At the PBE+D3(BJ) level, CaGeN2 (I-42d, no. 122) shows a volume of the unit cell (Z = 4) of 211.8 Å³ and a volume per atom of 13.24 Å³.
According to DFT (r2SCAN), Pt2Cu3 (R-3m, no. 166) has a unit cell volume (hexagonal axes, 15 atoms) of 198.9 Å³.
At the AM05 level, ScCl3 (Pm-3m, no. 221) shows a cell volume (Z = 1) of 120.8 Å³ and a volume per atom of 30.21 Å³.
At the DFT-PBEsol level, BeP2 (P21/c) shows a cell volume (24 atoms) of 383.1 Å³.
At the GFN1-xTB (tight binding) level, Si7C (P-43m, no. 215) shows a cell volume of 151.1 Å³ and a number of atoms in the cell of 8.
At the MACE-MPA-0+D3(BJ) (machine-learned potential) level, GeCrTe3 (R-3, no. 148) shows a unit cell volume (hexagonal axes, Z = 6) of 800.3 Å³.
At the DFT (r2SCAN) level, K2TlAgH4 (Imm2, no. 44) shows a cell volume V (16 atoms) of 292.1 Å³ and a volume per atom of 18.25 Å³.
According to DFT (r2SCAN), Hf3NbC4 (Cmmm, no. 65) has a unit-cell volume (Z = 2) of 194.2 Å³.